DFT results

ZrSe$_3$ (zirconium triselenide) in P2$_1$/m, monoclinic | HSE06 + spin-orbit coupling | undoped Seebeck coefficient (600 K) -325 μV/K | undoped Seebeck coefficient (900 K) -281 μV/K
Ni$_9$Ga$_2$Ge in P4/mmm, tetragonal | r2SCAN | interband ε2 (3 eV) 8.7 | interband ε2 (5 eV) 7.6
Nb$_4$MoRh$_5$ in Pmmm, orthorhombic | r2SCAN | shear modulus 89.1 GPa | Young's modulus 238 GPa | Poisson ratio 0.34 | density 10.6 g/cm³ | hydrostatic bulk modulus 244 GPa | universal anisotropy index 1.7
Ba$_5$Ag$_4$In in P4/mmm, tetragonal | r2SCAN | field gradient Vzz (In) -9.81 ×10²¹ V/m² | field gradient's asymmetry (In) 0.00 | quadrupole coupling size (In) 183 MHz | highest NQR line (In) 30.5 MHz
Hf$_3$C$_2$N in P$\bar{3}$m1, trigonal | r2SCAN+rVV10 | magnetic moment 0.00 μB/atom
Gd$_4$MgIr in F$\bar{4}$3m, cubic | r2SCAN | log moment slope with log volume 0.09 | hydrostatic bulk modulus 55.5 GPa
TiGaAl in Cmcm, orthorhombic | r2SCAN | volume 15.8 Å³/atom
Sc$_4$Co$_2$NiIr in R$\bar{3}$m, rhombohedral | r2SCAN | nearest neighbours (Sc–Co) 2.74 Å | nearest neighbours (Sc–Ir) 2.75 Å | nearest neighbours (Sc–Ni) 2.75 Å
Sc2Ag2Cu2CdIn in P-4m2 | LDA | density of states within about 0.2 eV of the Fermi level 0.504 states/eV per atom
Ba3Mn2WO9 in P-3m1 | r2SCAN+U | sizes of spin moments (with spin-orbit coupling, Mn) 3.54 μB | net spin moment (with spin-orbit coupling) 8.00 μB per formula unit
Ag$_2$HfWO$_6$ in R3, rhombohedral | HSE06 | computed band gap 3.63 eV
CaAsP2 in P-1 | derived from the RPA on formation and cohesion (on r2SCAN's orbitals) | heat of formation per weight by the RPA 1.457 kJ/g
SrPbHf$_2$O$_6$ in Imm2, orthorhombic, (100)-plane biaxial strain: -0.75% | r2SCAN | volume 13.6 Å³/atom
sillenite-type Bi$_{12}$GeO$_{20}$, using the r²SCAN-relaxed structure | r2SCAN with spin-orbit coupling, by independent particles and with the shift to HSE06's gap, at 589 nm | refractive index 2.49 | birefringence 0.000 [experimental value: refractive index 2.55]
alpha-gallium(III) nitride, substitutional S impurity at the N site paired with a native N interstitial (S$_{N}$–N$_{i}$) | HSE06 (remark: S_N–N_i(+4) has rearranged away from the named sites; S_N–N_i(+4) may not be converged) | binding energy (positive if they attract) (S_N(+1) + N_i(+3) → S_N–N_i(+4)) -2.13 eV
Mn$_2$FeGa$_7$N$_{10}$ in P$\bar{4}$m2, tetragonal | r2SCAN | computed band gap 0.00 eV